Computed values

monoclinic HgAu₂SnSe₄ (Pc) by r²SCAN+rVV10 -> bulk modulus 25 GPa
B1 LiCl by GW (G₀W₀@PBE) -> calculated band gap 9.04 eV [experiment: band gap = 9.5 eV (approximate, exciton absorption not clearly separated, optical absorption)]
trigonal RuTi₂C₂N (P3̄m1) by DFT-PBEsol -> lowest optical phonon at the zone centre (negative if imaginary) 118.7 cm⁻¹
TiMoP2 (Imm2) by SevenNet-l3i5 (machine-learned potential) -> shear modulus (Hill average) 71.68 GPa, Young's modulus (Hill average) 187.8 GPa, Poisson's ratio (Hill average) 0.310, longitudinal speed of sound in a polycrystal 6.735 km/s, transverse speed of sound in a polycrystal 3.532 km/s, elastic Debye temperature 478.3 K
hexagonal CsCdSb (P6₃/mmc), temperature: 300 by DFT-r2SCAN -> lattice thermal conductivity in its best direction at 300 K by the Boltzmann equation in r2SCAN 1.43 W/(m K), lattice thermal conductivity in its worst direction at 300 K by the Boltzmann equation in r2SCAN 0.65 W/(m K), ratio of the best direction's lattice thermal conductivity to the worst's at 300 K by the Boltzmann equation in r2SCAN 2.19, mean lattice thermal conductivity with one isotope of each element at 300 K by the Boltzmann equation in r2SCAN 1.18 W/(m K), mean width of the phonons, as a share of their frequency, at 300 K by the Boltzmann equation in r2SCAN 2.9 %, share of the lattice thermal conductivity that is tunnelling between modes at 300 K by the Boltzmann equation in r2SCAN 3 %
monoclinic USc₂P (P2₁/c) by DFT-r2SCAN -> formation energy -0.64 eV per atom
BiInSe2Te (R3m), sheet, 3 layers by PBE+D3(BJ) -> cleavage energy 0.41 J/m²
CuI with 20% CuBr, doped with 10^16.5 cm⁻³ Li, grown at 350 °C with anion share 0.81 by VASP (PBEsol with hybrid band edges) -> log10 of the holes per cm³ 18.93, acceptor level 0.167 eV, log10 of the compensating charge per cm³ 18.41